Calculated properties

Formula & Symmetry & Theory & Result \\
\hline
MnIn2PaO6 & R3 & r2SCAN+U & cell volume V (hexagonal axes) 405.0 Å³; number of formula units Z 3; volume per atom 13.50 Å³ \\
Bi$_{15}$PdV$_{16}$O$_{64}$ & Imm2, #44 & r2SCAN & unit cell volume 2724 Å³; number of atoms in the cell 192 \\
Zr$_3$B$_2$N$_2$ & R3m, #160 & r2SCAN & unit cell volume (hexagonal axes, Z = 3) 240.2 Å³ \\
wurtzite CdSe & P63mc & PBEsol & cell volume V 113.0 Å³; number of atoms in the cell 4 \\
Sn$_2$SiGeO$_8$ & Pmmm, #47 & r2SCAN & unit cell volume 125.2 Å³; number of atoms in the cell 12 \\
Ba$_2$SrPb$_3$O$_9$ & Pm, #6 & PBEsol & unit cell volume 234.1 Å³; number of atoms in the cell 15 \\
NBT & P4mm, #99 & r2SCAN+D3(BJ)-ATM & unit-cell volume (Z = 1) 123.6 Å³ \\
Cu$_3$Co$_2$Ni & P4/mmm, #123 & PBE & volume of the unit cell (6 atoms) 68.72 Å³ \\
Cs$_2$Li$_2$GeO$_4$ & P$\bar{1}$, #2 & r2SCAN & unit-cell volume (Z = 2) 301.3 Å³ \\
vanadium(III) oxyfluoride & Pmn2$_1$, #31 & r2SCAN+U & unit cell volume 198.0 Å³; number of formula units Z 6; volume per atom 11.00 Å³ \\
MgZn & P6$_3$/mmc, #194 & MACE-MPA-0 (machine-learned potential) & unit cell volume 217.9 Å³; number of formula units Z 6; volume per atom 18.15 Å³ \\
YRu$_3$AlSn & P6$_3$/mmc, #194 & MACE-MPA-0 (machine-learned potential) & cell volume V 218.0 Å³; number of atoms in the cell 12 \\
zirconium silicon telluride & P4/nmm, #129 & PBEsol & unit-cell volume (Z = 2) 124.7 Å³ \\
SrHOCl & P63mc & SevenNet-0 (machine-learned potential) & unit cell volume (8 atoms) 154.3 Å³ \\
antimony(III) fluoride & Fm$\bar{3}$m, #225 & r2SCAN & unit cell volume 175.9 Å³; number of formula units Z 4; volume per atom 10.99 Å³ \\
Al$_2$NP & R$\bar{3}$m, #166 & MACE-MPA-0 (machine-learned potential) & cell volume (hexagonal axes, 12 atoms) 142.1 Å³; volume per atom 11.84 Å³ \\
HfSiC$_2$ & R3m, #160 & r2SCAN & cell volume (hexagonal axes, 48 atoms) 627.6 Å³ \\
Sc$_3$In$_2$Te$_6$ & C2/m, #12 & r2SCAN+rVV10 & unit cell volume (Z = 2) 677.6 Å³; volume per atom 30.80 Å³ \\
Sr$_6$AlGaN$_6$ & P$\bar{6}$, #174 & PBE & volume of the conventional unit cell 273.1 Å³; number of atoms in the cell 14 \\
Pt$_2$CuZn & Fm$\bar{3}$m, #225 & PET-OMAD-S (machine-learned potential) & cell volume V 216.0 Å³; number of atoms in the cell 16 \\
Cu$_2$HgGeS$_2$Te$_2$ & C2, #5 & optB88-vdW & volume of the unit cell 406.0 Å³; number of formula units Z 2 \\
NbCo$_2$ & P$\bar{3}$m1, #164 & PBEsol & unit-cell volume (Z = 1) 38.81 Å³; volume per atom 12.94 Å³ \\
Cr$_3$Ge & Pm$\bar{3}$n, #223 & PBEsol & cell volume (Z = 2) 92.88 Å³; volume per atom 11.61 Å³ \\
germanium arsenide & C2, #5 & r2SCAN+D4 & volume of the conventional unit cell 925.6 Å³; number of atoms in the cell 40 \\